| Compound | Symmetry | Functional | Remark | Calculated onset–gap separation (E_onset − E_gap) [eV] | Threshold energy for direct absorption of 10 per micrometer [eV] | α_dir(589 nm) [per μm] | Ideal solar cell efficiency for a 0.5 μm thick absorber with direct absorption only [%] |
|---|---|---|---|---|---|---|---|
| ReYbN3 | C2/c, No. 15 | r2SCAN shifted to the HSE06 gap | - | 0.03 | 0.88 | 30 | 24.5 |
| Bi2Ca2Sr | P-3m1, No. 164 | r2SCAN+rVV10 shifted to the HSE06 gap | - | 0.30 | 2.16 | 4.4 | 25.0 |
| Zr3IBr7 | P3m1, No. 156 | r2SCAN+rVV10 shifted to the HSE06 gap | - | 0.18 | 2.73 | 4.5 | 25.4 |
| In2ZnTe2Se2 | P1, No. 1 | r2SCAN+rVV10 shifted to the HSE06 gap | - | 0.14 | 2.60 | 3.7 | 25.9 |
| La2RbBr6 | C2/m, No. 12 | r2SCAN+rVV10 shifted to the HSE06 gap | - | 0.24 | 0.91 | 3.1 | 17.9 |
| BiAgP2S6 | P-1, No. 2 | r2SCAN shifted to the HSE06 gap with spin–orbit coupling | - | 0.34 | 2.50 | 2.2 | 19.4 |
| ZnBiLiO4 | Imma, No. 74 | r2SCAN shifted to the HSE06 gap | - | 1.22 | 3.70 | 0.039 | 5.0 |
| TaSr3As3O | Pnma, No. 62 | r2SCAN+rVV10 shifted to the HSE06 gap | - | 0.16 | 2.28 | 2.1 | 20.9 |
| Ga2Cu2Te3S | C2, No. 5 | r2SCAN+rVV10 shifted to the HSE06 gap | - | 0.11 | 2.36 | 5.6 | 28.6 |
| CdAgRb2F6 | I4/mmm, No. 139 | r2SCAN shifted to the HSE06 gap | - | 0.19 | 2.53 | 0.00 | 11.7 |
| Co3Sr2O8 | P-1, No. 2 | r2SCAN+U shifted to the HSE06 gap | - | 0.12 | 2.88 | 0.00 | 8.4 |
| Ca3As2 | R-3c | r2SCAN+rVV10 shifted to the HSE06 gap | - | 0.08 | 2.49 | 1.7 | 21.9 |
| Pa6FeCl15 | I4/mmm, No. 139 | r2SCAN+U+rVV10 shifted to the HSE06 gap | - | 0.20 | 1.33 | 15 | 25.3 |
| Bi4Te3Se3 | R3m, No. 160 | r2SCAN+rVV10 shifted to the HSE06 gap | - | 0.26 | 1.58 | 38 | 16.9 |
| Cs4PoO5 | I4 | r2SCAN shifted to the HSE06 gap | - | 0.30 | 3.46 | 0.00 | 4.0 |
| Li2Ba2NpS5 | C2/m | r2SCAN shifted to the HSE06 gap | - | 0.09 | 3.51 | 0.00 | 5.8 |
| ErTbCF2 | P3m1, No. 156 | r2SCAN shifted to the HSE06 gap | 4f levels left out | 0.18 | 2.23 | 3.7 | 18.5 |
| PtRb2CsO4 | Immm, No. 71 | r2SCAN shifted to the HSE06 gap | - | 0.07 | 2.42 | 0.00 | 12.4 |
| CuFe2Cl8 | C2/m | r2SCAN+U+rVV10 shifted to the HSE06 gap | - | 0.38 | 3.23 | 0.00 | 4.4 |